Simulation summary

Crystal & Space group & Method & Result \\
\hline
BaNi₄Si₁₂ & Im3̄, cubic & r²SCAN & density of electronic states at εF 0.37 per eV per atom \\
La6IrP2S3 & C2/m & r2SCAN+rVV10 & L* value 60; CIELAB red-green coordinate a* -5; colour coordinate b* -7; C* 8 \\